Computed values

Calculations on P4/mmm CoPt (100)/P6/mmm ThNi₂ (101̄0) with r²SCAN+rVV10 yield an interface separation energy of 4.98 J m-2, a shortest distance across the interface of 2.42 Å and a work function of CoPt minus that of ThNi₂ of 0.08 eV.